{"compound": "actinium trichloride", "space_group": "P6_3/m, no. 176", "system": "Cl self-interstitial", "method": "r2SCAN+rVV10 with HSE06 band edges", "remark": "further charges may be stable", "unpaired electrons (charge +1)": 0.00, "unpaired electrons (charge 0)": 1, "unpaired electrons (charge -1)": 0.00}